First-principles data

With r²SCAN, we obtain for Fe4BP (P-6, No. 174) a unit cell volume (Z = 3) of 182.7 Å³.

Calculations on PtRh4Ti5 (P4/mmm) with r²SCAN yield a unit cell volume of 149.5 Å³ and a number of atoms in the cell of 10.

With GGA-PBE, we obtain for Ga4As3P (P-43m, No. 215) a unit cell volume of 183.6 Å³, a number of formula units Z of 1 and a volume per atom of 22.95 Å³.

Calculations on MnCu8 (I4/mmm, No. 139) with r²SCAN (remark: not the ground state) yield a unit cell volume of 213.1 Å³ and a number of atoms in the cell of 18.